First-principles data

TiSi3O8 in P3m1; r2SCAN+rVV10; unit cell volume (Z = 1) 222.2 Å³
SnGeSe2 in R-3m, #166; WC; unit cell volume (hexagonal axes) 294.8 Å³; number of formula units Z 3; volume per atom 24.56 Å³
TaTiW2Mo2 in I4/mmm, #139; DFT-PBEsol; unit cell volume (24 atoms) 377.3 Å³
Zn4SeTe3 in P4/mmm, #123; DFT (r2SCAN); unit cell volume 179.6 Å³; number of atoms in the cell 8
Al2OTe2 in Imm2, #44; DFT (r2SCAN); unit cell volume 287.8 Å³; number of formula units Z 2
LiRhPtZn in F-43m, #216; DFT (r2SCAN); unit cell volume (16 atoms) 209.1 Å³; volume per atom 13.07 Å³
CaMg5As4 in P-3m1, #164; DFT (r2SCAN); unit cell volume 222.3 Å³; number of formula units Z 1
YLiGe in P63mc; DFT (r2SCAN); unit cell volume (Z = 2) 120.2 Å³
B2 RhGa in Pm-3m, #221; DFT-PBEsol; unit cell volume 26.86 Å³; number of atoms in the cell 2
KSb5S8 in Pc, #7; BLYP (remark: it relaxed far from the starting structure); unit cell volume (Z = 4) 1934 Å³
beta-Y2Si2O7; optB88-vdW; unit cell volume (22 atoms) 290.2 Å³; volume per atom 13.19 Å³
NdSc4BiSb4 in I4/m, #87; DFT (r2SCAN); unit cell volume (Z = 2) 547.2 Å³; volume per atom 27.36 Å³
Cs2Cd2SnTe4 in C2/m; SevenNet-l3i5 (machine-learned potential); unit cell volume (18 atoms) 726.3 Å³; volume per atom 40.35 Å³
B20 PtAl; rev-vdW-DF2; unit cell volume 117.4 Å³; number of atoms in the cell 8
TaRuPtCu in Pmmm; DFT-PBEsol; unit cell volume (Z = 1) 56.68 Å³
rock-salt NaCl; SCAN; unit cell volume (8 atoms) 174.4 Å³; volume per atom 21.80 Å³